Computed values

- Sr2MnS3 (Pnma, orthorhombic): r2SCAN one-dimensional rms displacement of Sr atoms at 0 K 0.044 Å, one-dimensional rms displacement of Mn atoms at 0 K 0.047 Å, one-dimensional rms displacement of S atoms at 0 K 0.054 Å
- BaZn2Si2O7 (Cmcm, orthorhombic): r2SCAN one-dimensional rms displacement of Ba atoms at 0 K 0.041 Å, one-dimensional rms displacement of Zn atoms at 0 K 0.043 Å, one-dimensional rms displacement of Si atoms at 0 K 0.043 Å, one-dimensional rms displacement of O atoms at 0 K 0.060 Å
- CaMgF4 (C2/c, monoclinic): r2SCAN one-dimensional rms displacement of Ca atoms at 0 K 0.047 Å, one-dimensional rms displacement of Mg atoms at 0 K 0.051 Å, one-dimensional rms displacement of F atoms at 0 K 0.062 Å
- γ-Si3N4 (Fd-3m): r2SCAN one-dimensional rms displacement of Si atoms at 0 K 0.037 Å, one-dimensional rms displacement of N atoms at 0 K 0.044 Å
- PtGaCrO6 (P4_2nm, tetragonal): r2SCAN one-dimensional rms displacement of Pt atoms at 0 K 0.023 Å, one-dimensional rms displacement of Ga atoms at 0 K 0.036 Å, one-dimensional rms displacement of Cr atoms at 0 K 0.035 Å, one-dimensional rms displacement of O atoms at 0 K 0.051 Å
- Cu3AsSe3S (Cm, monoclinic): r2SCAN one-dimensional rms displacement of Cu atoms at 0 K 0.052 Å, one-dimensional rms displacement of As atoms at 0 K 0.042 Å, one-dimensional rms displacement of Se atoms at 0 K 0.044 Å, one-dimensional rms displacement of S atoms at 0 K 0.052 Å
- HfFeSi (Pnma, orthorhombic): r2SCAN one-dimensional rms displacement of Hf atoms at 0 K 0.028 Å, one-dimensional rms displacement of Fe atoms at 0 K 0.040 Å, one-dimensional rms displacement of Si atoms at 0 K 0.044 Å
- ScHf5N6 (C2/m): r2SCAN one-dimensional rms displacement of Sc atoms at 0 K 0.039 Å, one-dimensional rms displacement of Hf atoms at 0 K 0.027 Å, one-dimensional rms displacement of N atoms at 0 K 0.050 Å